| formula | space group | system | functional | remark | result |
|---|---|---|---|---|---|
| V2SiO5 | P-1 | - | HSE06 | - | V/N 10.4 A^3/atom |
| HfZrO4 | Pc | Y on Zr's site next to interstitial H, an ordered alloy | r2SCAN | - | (0/+) thermodynamic transition level above the valence band edge -0.10 eV; (2−/0) thermodynamic transition level above the valence band edge 3.21 eV |
| IrBa2O3 | No. 71 | - | SevenNet-0 (machine-learned potential) | - | minimum optical phonon frequency ω_min at the Γ point (imaginary modes negative) 72.43 1/cm |
| GaIn3SeS3 | No. 6 | -3% equibiaxial strain in (001) | HISS+SOC | - | V/N 24.0 A^3/atom |
| Sc2Te | Pnma | at 600 K | r2SCAN | - | phonon frequency at which cumulative κ_lat reaches 50% of the total 44 1/cm; phonon frequency at which cumulative κ_lat reaches 90% of the total 97 1/cm |
| Au14PdAs | No. 38 | - | r2SCAN | - | number of electrons in occupied 4d states per Pd atom 9.4; occupied Pd 4d band center relative to the Fermi level -2.25 eV; number of electrons in occupied 5d states per Au atom 9.7; occupied Au 5d band center relative to the Fermi level -4.26 eV; number of electrons in occupied 4s states per As atom 1.9; occupied As 4s band center relative to the Fermi level -10.86 eV |
| BiAu4Y | No. 216 | - | r2SCAN | - | g(EF) 0.13 per eV per atom |
| ZrCoIrIn | F-43m | - | r2SCAN | - | bulk modulus K 174 GPa |
| Sn2Ag2Sr | No. 12 | - | r2SCAN | - | g(EF) 0.32 per eV per atom |
| perovskite PuCrO3 | - | - | r2SCAN+U | - | Js 1.02 T |
| strontium zinc oxysulfide | No. 186 | 300 K | r2SCAN | - | intragranular κ_lat along the a axis (grain size 100 nm) 4.3 W/(m·K); κL ∥ b (within one 100 nm grain) 4.3 W/(m·K); lattice thermal conductivity along the c axis within a single 100 nm grain 2.8 W/(m·K) |
| WMoRuCo | Pmm2 | - | OFR2 | - | formation energy 0.11 eV per atom |
| LaCsSTe | No. 160 | - | r2SCAN | without LO-TO splitting | top zone-centre optical mode 201 1/cm |
| In3CeBr6 | No. 14 | - | r2SCAN+U | - | formation energy -1.33 eV per atom |
| Ag3IrY4 | No. 123 | - | r2SCAN | - | mean Bader charge on yttrium atoms 1.62 e; mean Bader charge on iridium atoms -2.05 e; mean Bader charge on silver atoms -1.48 e |
| Ag4Cu5 | No. 139 | - | r2SCAN | - | V/N 14.1 A^3/atom |
| Sn2MgO3 | No. 62 | N replacing O, 4c site (0.09, 0.25, 0.05), most favorable growth conditions for this defect | r2SCAN with HSE06 band edges | further charges may be stable | defect formation energy ΔHD,q (q = -1, EF = EV) 2.43 eV |
| SrInGa3 | Cmcm | - | r2SCAN | - | absorptive part of the interband relative permittivity at 3 eV 16; absorptive part of the interband relative permittivity at 5 eV 5.5 |
| In2Ag6Cu3 | No. 12 | - | r2SCAN | - | crystallographic density Dx 9.767 g/cc; mean nearest-neighbour (NN) spacing 2.799 Å; a 9.216 Å; b 3.909 Å; lattice parameter c 10.42 Å; β angle of the conventional unit cell 104.7 ° |
| Ti2LaLiO6 | No. 146 | - | SevenNet-l3i5 (machine-learned potential) | - | minimum optical phonon frequency ω_min at the Γ point (imaginary modes negative) 79.90 1/cm |
| Ag6TaVS8 | P-4m2 | - | r2SCAN+rVV10 | - | distance to the convex hull 46 meV per atom; cohesive energy of the solid 4.02 eV per atom; crystallographic density Dx 4.43 g/cc; formation energy E_f calculated with spin–orbit coupling (SOC) -0.463 eV per atom |
| Al5As3Se3 | No. 25 | - | r2SCAN | - | V/N 24.1 A^3/atom |
| LiCaBr3Cl2 | Pnma | - | HSEsol | - | total magnetic moment per atom 0.00 Bohr magnetons per atom |
| silicon | - | Mg substitutional, at the allowed chemical potentials that minimize its formation energy | r2SCAN with HSE06 band edges | further charges may be stable | defect formation energy ΔHD,q (q = 0, EF = EV) 2.94 eV; defect formation energy ΔHD,q (q = -1, EF = EV) 3.60 eV; defect formation energy ΔHD,q (q = -2, EF = EV) 4.69 eV |
| MoNb4Ta2C7 | No. 166 | Sn replacing Ta, Sn doping level: 16.7% | r2SCAN | - | a 3.167 Å; lattice parameter c 54.10 Å; average nearest-neighbor distance at the 6-coordinate dopant site 2.267 Å; ΔV_atom/V_atom 0.983 % |
| SrV(PO4)2 | C2/m | (001) surface, ending in half a plane of Sr over O | r2SCAN+U | - | outward displacement of the outermost Sr atoms relative to the slab centre -0.40 Å |
| InZn2Sr | No. 51 | - | r2SCAN | - | formation energy -0.35 eV per atom |
| double perovskite ReNiSr2O6 | - | - | PBEsol | doubtful: two programs disagree under PBEsol | highest spin magnetic moment among all atomic sites 1.348 μB |
| AuPt6Sb | No. 225 | - | PBEsol | - | V/N 15.9 A^3/atom |
| I4/mcm BaTe2(100) on F-43m AlSb(111)B | - | - | r2SCAN+rVV10 | - | work of separation per unit area 1.07 J/m^2; shortest distance across the interface 2.61 Å; interfacial dipole -0.69 eV |
| PdNi3TiZr2As4 | No. 6 | - | r2SCAN | - | mean Bader basin volume V_Bader of Zr 13.7 Å^3; mean Bader basin volume V_Bader of Ti 10.5 Å^3; mean Bader basin volume V_Bader of Ni 13.1 Å^3; mean Bader basin volume V_Bader of Pd 18.8 Å^3; mean Bader basin volume V_Bader of As 20.9 Å^3 |
| monoclinic zirconium dioxide | No. 14 | Al replacing Zr paired with Mg replacing Zr | PBE0 | the host may rearrange around Al_Zr–Mg_Zr(-1) | (3−/−) thermodynamic transition level above the valence band edge 2.36 eV |